DFT results

crystal & space group & method & result \\
\hline
La2FeSnS6 & Fm-3m & MACE-MPA-0 (machine-learned potential) & cell volume 873.8 Å³; number of atoms in the cell 40 \\
WMoN2 & P-3m1 & DFT-PBEsol & cell volume 39.69 Å³; number of formula units Z 1 \\
NiRu & P4/mmm & DFT-PBE & cell volume 24.76 Å³; number of formula units Z 1 \\
Cs2CuVTe4 & Fddd & r2SCAN+rVV10 & cell volume (64 atoms) 2391 Å³ \\
Sr2Ag4ZnIn3 & P-4m2 & DFT-r2SCAN & cell volume 246.3 Å³; number of atoms in the cell 10 \\
ordered SrRu2SiAs0.5P0.5 & Amm2 & r2SCAN+D3(BJ) & cell volume 358.5 Å³; number of atoms in the cell 20 \\
Ta2Co3Ru3 & Fmmm & DFT (LDA) & cell volume (Z = 4) 408.8 Å³; volume per atom 12.77 Å³ \\
Cr3W3Ge2 & R32 & DFT-r2SCAN & cell volume (hexagonal axes) 326.2 Å³; number of formula units Z 3 \\
Ti2GeSi3 & Amm2 & DFT-r2SCAN & cell volume 176.0 Å³; number of formula units Z 2 \\
BaCaRuO4 & I4mm & SevenNet-l3i5 (machine-learned potential) & cell volume (Z = 2) 202.9 Å³ \\
Zn5S4Se & R3m & PET-OMAD-S (machine-learned potential) & cell volume (hexagonal axes) 594.7 Å³; number of atoms in the cell 30 \\
Gd3Y13O23 & P1 & DFT-r2SCAN & cell volume (39 atoms) 604.1 Å³ \\
Pd8Sb2P & C2/m & DFT-r2SCAN & cell volume 354.4 Å³; number of atoms in the cell 22 \\
Zr2SnSe6 & P-31m & PET-OMat-S+D3(BJ) (machine-learned potential) & cell volume (Z = 1) 225.0 Å³ \\
Cd3HgSe2Te2 & P3m1 & vdW-DF3-opt1 & cell volume 251.8 Å³; number of formula units Z 1; volume per atom 31.48 Å³ \\
Fe2Co3Ga & P-3m1 & DFT-r2SCAN & cell volume 68.46 Å³; number of formula units Z 1 \\
TiTaCo6 & P4/mmm & DFT-PBEsol & cell volume (8 atoms) 89.89 Å³ \\
Sr2TiNbO6 & P4/mmm & TPSS & cell volume 127.3 Å³; number of formula units Z 1; volume per atom 12.73 Å³ \\
α-sodium metaaluminate & - & DFT-PBEsol & cell volume (hexagonal axes, Z = 3) 113.9 Å³ \\
Cr2Co & Fd-3m & OFR2 & cell volume 263.7 Å³; number of atoms in the cell 24; volume per atom 10.99 Å³ \\
caesium tetrafluoroaluminate & P-62m & DFT-r2SCAN & cell volume (18 atoms) 288.5 Å³ \\
NbTeSe & P2_1/m & r2SCAN+D4 & cell volume (6 atoms) 151.4 Å³ \\
Zr5TaRu8Ga2 & P2/m & DFT-r2SCAN & cell volume (16 atoms) 258.4 Å³ \\
Zn3GaO4 & I-42m & DFT (LDA) & cell volume 189.5 Å³; number of atoms in the cell 16 \\
Tl2MnVCl6 & Fm-3m & r2SCAN+U+rVV10 & cell volume 980.8 Å³; number of formula units Z 4 \\
zinc-blende aluminium phosphide & - & PBE+D3(BJ) & cell volume (Z = 4) 161.9 Å³; volume per atom 20.24 Å³ \\
Mg4GeSe3S2 & Cm & DFT (LDA) & cell volume 380.2 Å³; number of atoms in the cell 20; volume per atom 19.01 Å³ \\
ZrIr & Cmcm & DFT-r2SCAN & cell volume (16 atoms) 292.8 Å³; volume per atom 18.30 Å³ \\
La2Cu2Sb3As & I4mm & r2SCAN+rVV10 & cell volume 379.4 Å³; number of formula units Z 2 \\
Nd3Tm4Mg13 & Pmm2 & DFT-r2SCAN & cell volume (Z = 1) 520.4 Å³ \\
HfWO4 & Pmn21 & DFT-PBE & cell volume 146.3 Å³; number of atoms in the cell 12; volume per atom 12.20 Å³ \\
AlB2-type yttrium diboride & - & PET-OMAD-S (machine-learned potential) & cell volume (Z = 1) 35.49 Å³; volume per atom 11.83 Å³ \\